## In$_{2}$AlPSb$_{2}$ in I$\bar{4}$m2
PET-OMat-S (machine-learned potential) results
cell volume V (12 atoms): 370.5 Å³

## SnSi$_{7}$C$_{4}$Ge$_{4}$ in P3m1
DFT-PBEsol results
cell volume V: 244.1 Å³
number of formula units Z: 1
volume per atom: 15.25 Å³

## MoB2 in I41/amd
vdW-DF3-opt2 results
cell volume V (12 atoms): 104.7 Å³

## Mg$_{5}$CdS$_{6}$ in C2/m
DFT-r2SCAN results
cell volume V: 434.9 Å³
number of formula units Z: 2
volume per atom: 18.12 Å³

## Sc$_{6}$SbS$_{4}$ in Cmcm
DFT-r2SCAN results
cell volume V: 852.7 Å³
number of atoms in the cell: 44

## Bi$_{2}$OI$_{4}$ in P$\bar{1}$
r²SCAN+rVV10 results
cell volume V (Z = 2): 519.7 Å³

## Rb4O8I3Cl in Imm2
DFT-PBEsol results
cell volume V (32 atoms): 660.8 Å³

## HfTi$_{3}$O$_{8}$ in Immm
DFT-r2SCAN results
cell volume V: 262.5 Å³
number of formula units Z: 2

## Zr$_{3}$Al$_{3}$C$_{5}$ in P6$_{3}$/mmc
DFT-PBEsol results
cell volume V (22 atoms): 264.3 Å³

## BaMg$_{2}$InGa in I4mm
DFT-r2SCAN results
cell volume V: 278.3 Å³
number of formula units Z: 2

## Hf$_{2}$Zr$_{8}$CuAu in I4/mmm
SOGGA results
cell volume V (Z = 2): 495.3 Å³
volume per atom: 20.64 Å³

## Ag$_{2}$CuSn in Amm2
DFT-PBEsol results
cell volume V: 140.3 Å³
number of formula units Z: 2

## ordered GeS$_{0.5}$Se$_{0.5}$ in Pmm2
PET-MAD-S 1.6 (machine-learned potential) results
cell volume V: 87.89 Å³
number of atoms in the cell: 4

## MgRuSi in P4/nmm
DFT-r2SCAN results
cell volume V (Z = 2): 99.84 Å³

## fluorite-type chromium dioxide
MACE-MPA-0 (machine-learned potential) results
cell volume V: 115.5 Å³
number of formula units Z: 4
volume per atom: 9.627 Å³

## Ba$_{2}$CdPb in Fm$\bar{3}$m
DFT-r2SCAN results
cell volume V (Z = 4): 619.5 Å³
volume per atom: 38.72 Å³

## ZnSe in R3m
Stillinger-Weber (force field) results
cell volume V (hexagonal axes): 683.3 Å³
number of formula units Z: 15

## rock-salt terbium nitride
LAK results
cell volume V: 122.6 Å³
number of formula units Z: 4

## KNi2CoO6 in C2/m
r²SCAN+U results
cell volume V: 256.6 Å³
number of atoms in the cell: 20

## Rb$_{2}$SbOF$_{5}$ in I4mm
DFT-r2SCAN results
cell volume V: 339.8 Å³
number of formula units Z: 2

## Ba$_{2}$PbTiO$_{6}$ in Cm
DFT-r2SCAN results
cell volume V (40 atoms): 570.4 Å³

## SrAg2S2 in P-3m1
DFT-HSE06 results
cell volume V: 112.2 Å³
number of formula units Z: 1

## Ni$_{2}$(AsO$_{4}$)Cl in I4$_{1}$/amd
r²SCAN+U results
cell volume V: 430.4 Å³
number of atoms in the cell: 32

## C16 copper dialuminide
DFT-r2SCAN results
cell volume V: 172.8 Å³
number of formula units Z: 4

## LiMoSe2 in R-3m
PET-OMAD-S (machine-learned potential) results
cell volume V (hexagonal axes): 204.2 Å³
number of formula units Z: 3

## LaPtSi in P213
DFT-r2SCAN results
cell volume V (Z = 4): 268.9 Å³

## K$_{4}$Nb$_{3}$O$_{8}$(OH)$_{2}$ in Amm2
DFT-r2SCAN results
cell volume V (38 atoms): 464.0 Å³
volume per atom: 12.21 Å³

## TeAsI in C2/m
rev-vdW-DF2 results
cell volume V: 382.2 Å³
number of atoms in the cell: 12

## AuIn in Fm-3m
DFT-PBE results
cell volume V: 190.7 Å³
number of atoms in the cell: 8

## BaCaTi2O6 in R3m
rigid-ion Morse (force field) results
remark: doubtful
cell volume V (hexagonal axes, 30 atoms): 364.7 Å³

## ScNbSe4 in P1
r²SCAN+rVV10 results
cell volume V: 1721 Å³
number of atoms in the cell: 72

## CuZn2MnInO5 in R3m
r²SCAN+U results
cell volume V (hexagonal axes): 384.6 Å³
number of formula units Z: 3
volume per atom: 12.82 Å³